Simulation summary

KAgCuF$_{4}$ (I$\bar{4}$m2, #119) by r2SCAN+rVV10 → unit cell volume (14 atoms) 217.0 Å³
ZrBrCl2 (Cmcm) by rev-vdW-DF2 → unit cell volume (Z = 4) 445.4 Å³
NaCoMnO$_{4}$ (Pmmn, #59) by r²SCAN → unit cell volume (28 atoms) 305.2 Å³
V$_{2}$B$_{3}$ (Cmcm, #63) by HSE06 → unit cell volume (Z = 4) 161.7 Å³
LaBN$_{2}$ (P$\bar{1}$, #2) by r2SCAN+rVV10 → unit cell volume 302.6 Å³, number of formula units Z 6
Fe$_{2}$Co$_{2}$Al$_{7}$ (C2/m, #12) by PBEsol → unit cell volume 284.0 Å³, number of atoms in the cell 22, volume per atom 12.91 Å³
SrTiN$_{2}$ (I$\bar{4}$2d, #122) by r2SCAN+D3(BJ)-ATM → unit cell volume 246.4 Å³, number of formula units Z 4, volume per atom 15.40 Å³
ScPt$_{2}$Cu (I4/mmm, #139) by HSE06 → unit cell volume 122.5 Å³, number of formula units Z 2, volume per atom 15.31 Å³
BaSr$_{2}$CdO$_{4}$ (Cmcm, #63) by r²SCAN → unit cell volume (32 atoms) 570.9 Å³
CdHgTe$_{2}$ (P3m1, #156) by LDA → unit cell volume 133.6 Å³, number of formula units Z 1
BaNb$_{2}$(CN)$_{6}$ (P6/mmm, #191) by r²SCAN → unit cell volume (Z = 1) 240.8 Å³
MgZnSSe (Pmm2, #25) by HSE12 → unit cell volume 91.09 Å³, number of atoms in the cell 4, volume per atom 22.77 Å³
EuMg2Ge2 (Fmmm) by PBEsol → unit cell volume 435.0 Å³, number of atoms in the cell 20
Nb$_{8}$Ni$_{3}$Au (C2/m, #12) by HISS+SOC → unit cell volume (24 atoms) 377.4 Å³
Ca$_{2}$Fe$_{7}$O$_{11}$ (C2/m, #12) by r2SCAN+U → unit cell volume 426.8 Å³, number of formula units Z 2, volume per atom 10.67 Å³
RbGaF$_{3}$ (P$\bar{1}$, #2) by r²SCAN → unit cell volume (Z = 2) 188.6 Å³
Bi12TiO20 (I23) by r2SCAN+rVV10 → unit cell volume (66 atoms) 1042 Å³, volume per atom 15.79 Å³
SnGe$_{3}$O$_{4}$ (P1, #1) by rVV10 → unit cell volume (8 atoms) 140.3 Å³
CdLa$_{2}$ (Cmcm, #63) by HSEsol → unit cell volume 385.6 Å³, number of atoms in the cell 12
1T-TiSe$_{2}$ by r2SCAN-L → unit cell volume (3 atoms) 69.21 Å³, volume per atom 23.07 Å³
Sn$_{2}$GeSeS$_{2}$ (Cm, #8) by PBEsol → unit cell volume 556.9 Å³, number of atoms in the cell 24
Li$_{6}$NBr$_{3}$ (Fm$\bar{3}$m, #225) by LDA → unit cell volume (40 atoms) 662.2 Å³
BaPt3Au2 (P6/mmm) by r²SCAN → unit cell volume (6 atoms) 121.9 Å³, volume per atom 20.31 Å³
Ta$_{2}$NbPSe$_{10}$ (Pmm2, #25) by PBEsol → unit cell volume 351.6 Å³, number of formula units Z 1
In$_{2}$Al$_{2}$P$_{2}$SbAs (Pm, #6) by PBE → unit cell volume 212.3 Å³, number of formula units Z 1
CsTi4Ge2Si2Te4 (Cmm2) by r²SCAN → unit cell volume (Z = 2) 659.4 Å³, volume per atom 25.36 Å³
YScNi$_{2}$Al$_{4}$ (Amm2, #38) by r²SCAN → unit cell volume 267.6 Å³, number of atoms in the cell 16
In5Br3I2 (C2/m) by r²SCAN → unit cell volume 774.5 Å³, number of formula units Z 2, volume per atom 38.72 Å³
cubic LaScO$_{3}$ by r²SCAN → unit cell volume 66.66 Å³, number of formula units Z 1
ZrAs (P6$_{3}$/mmc, #194) by PBE → unit cell volume (Z = 2) 84.00 Å³
MoO$_{3}$ (I23, #197) by SCAN → unit cell volume (Z = 8) 425.0 Å³
Pb4STe3 (R-3m) by LDA → unit cell volume (hexagonal axes, 24 atoms) 719.9 Å³